r2SCAN run on Zn3C in R-3m finished: DOS near EF (about ±0.2 eV) = 0.313 states/eV per atom, mean magnitude of the group velocity on the Fermi surface = 8.403 10⁵ m/s, orientationally averaged unscreened plasma frequency = 7.174 eV, free-carrier plasma energy in the ab plane = 7.622 eV, bare c-axis plasma frequency ωp,c = 6.181 eV, orientation-averaged ρλ product = 9.389 10⁻¹⁶ Ω m²
HSE06 run on Cu5Sn in R32, using the Cu5Ge cell parameters finished: DOS near EF (about ±0.2 eV) = 0.200 states/eV per atom
HSE06 run on BaGa3Al, film with its surfaces parallel to the (100) planes, ca. 11 Å thick, outermost aluminum exchanged for magnesium (remark: doubtful) finished: DOS near EF (about ±0.2 eV) = 0.401 states/eV per atom
SCAN+rVV10 run on RaAu2I6 in I4/mmm (remark: doubtful: the cell's symmetry or starting geometry may have kept it from a lower structure) finished: DOS near EF (about ±0.2 eV) = 0.385 states/eV per atom